First-principles data

Calculations on Ga4As3Sb in Pmm2 with DFT (PBEsol) yield a unit cell volume of 192.6 Å³ and a number of formula units Z of 1.

Calculations on Ba(OH)Br in Pnma with r2SCAN meta-GGA yield a unit cell volume of 351.4 Å³ and a number of formula units Z of 4.

With MACE-MPA-0 (machine-learned potential), we obtain for Ga6In2P6SbAs in P1 a cell volume V of 378.2 Å³ and a number of atoms in the cell of 16.

With r2SCAN meta-GGA, we obtain for CaGeSe2 in Pm a unit cell volume (4 atoms) of 102.2 Å³.

With r2SCAN+U, we obtain for CsMn2F6 (cesium manganese fluoride) in Imma a conventional cell volume of 596.5 Å³ and a number of formula units Z of 4.

Calculations on Mo2SiP in Pmn21 with r2SCAN+SOC yield a unit cell volume (8 atoms) of 117.2 Å³.

With r2SCAN meta-GGA, we obtain for MgZnTi2O6 in R3 a unit cell volume (hexagonal axes) of 307.8 Å³ and a number of formula units Z of 3.

Calculations on SrLaZnNbO6 in P1 with MACE-MPA-0 (machine-learned potential) yield a cell volume (Z = 1) of 133.1 Å³.

With r2SCAN+rVV10, we obtain for Tl2GeTe2 in R-3m a unit-cell volume (hexagonal axes, Z = 3) of 466.4 Å³.

With DFT (PBE), we obtain for the Au-Ag compound AuAg3 in Cmmm a unit cell volume of 142.0 Å³, a number of atoms in the cell of 8 and a volume per atom of 17.75 Å³.

With optB88-vdW, we obtain for CsAgHfF6 in P312 a unit cell volume (9 atoms) of 191.8 Å³.

With DFT (PBEsol), we obtain for HfZr2MoN4 (hafnium zirconium molybdenum nitride) in P-6m2 a volume of the unit cell (Z = 1) of 89.13 Å³.

With r2SCAN meta-GGA, we obtain for the Ti-Cu-Sn compound TiCuSn in P63mc a unit cell volume (6 atoms) of 100.7 Å³ and a volume per atom of 16.79 Å³.

Calculations on SnO2 (tin oxide) in P3221 with DFT (PBE) yield a cell volume V of 165.1 Å³, a number of atoms in the cell of 9 and a volume per atom of 18.34 Å³.

Calculations on ErPdGa in Pnma with DFT (PBE) yield a unit cell volume (Z = 4) of 233.6 Å³.

With PET-OMat-S (machine-learned potential), we obtain for the Hf-Pt-Pd-Zn compound HfPtPdZn in I-4m2 a cell volume (Z = 2) of 129.4 Å³.

With rVV10, we obtain for PbHfO3 (lead hafnium oxide) in Pbam a cell volume V of 579.6 Å³, a number of formula units Z of 8 and a volume per atom of 14.49 Å³.

With revPBE, we obtain for the Ca-Co-Ag compound Ca2CoAg in P4/mmm a conventional cell volume of 94.28 Å³ and a number of formula units Z of 1.

Calculations on Ni3AgSb8 (nickel silver antimonide) in R-3 with r2SCAN meta-GGA yield a volume of the unit cell (hexagonal axes, Z = 3) of 782.6 Å³.

With r2SCAN meta-GGA, we obtain for YScAlN3 (yttrium scandium aluminum nitride) in P3m1 a cell volume of 68.54 Å³ and a number of formula units Z of 1.

Calculations on AlYSi2O7 in C2 with MACE-MPA-0 (machine-learned potential) yield a volume of the unit cell (Z = 2) of 248.3 Å³.

With PBE+D3, we obtain for rhombohedral Sb in R-3m a volume of the unit cell (hexagonal axes) of 188.7 Å³ and a number of atoms in the cell of 6.

Calculations on DyEr6S8 (dysprosium erbium sulfide) in Fm-3m with r2SCAN meta-GGA yield a volume of the unit cell of 1287 Å³ and a number of atoms in the cell of 60.

Calculations on RbFe2AuBr8 (rubidium iron gold bromide) in P-1 with r2SCAN+U+rVV10 yield a unit cell volume of 380.5 Å³ and a number of formula units Z of 1.

With HSE06 hybrid DFT, we obtain for the Mg-Ti-Zn-Ga compound MgTiZnGa in Pmmm a cell volume (4 atoms) of 64.69 Å³.

With r2SCAN meta-GGA, we obtain for BaTaNbO6 (barium tantalum niobium oxide) in Cm a unit cell volume of 282.2 Å³ and a number of atoms in the cell of 18.

Calculations on the V-Ni-Cu compound VNi5Cu2 in I4/mmm with r2SCAN meta-GGA yield a volume of the unit cell (16 atoms) of 173.8 Å³.

With r2SCAN-L, we obtain for LiBaCoH6 (lithium barium cobalt hydride) in F-43m a volume of the conventional unit cell (36 atoms) of 408.9 Å³.

With r2SCAN meta-GGA, we obtain for the Hf-In-Bi compound Hf6InBi in Pm-3 a conventional cell volume (Z = 1) of 176.0 Å³.

Calculations on the Pd-Pt-Ni compound PdPt2Ni9 in P4/mmm with DFT (PBE) yield a cell volume V (Z = 1) of 146.1 Å³.

Calculations on BaMnS3 (barium manganese sulfide) in P63/mmc with DFT (PBE) yield a volume of the conventional unit cell of 222.4 Å³ and a number of formula units Z of 2.

Calculations on AgSi4As3 in P-43m with r2SCAN meta-GGA yield a unit cell volume (Z = 1) of 177.8 Å³.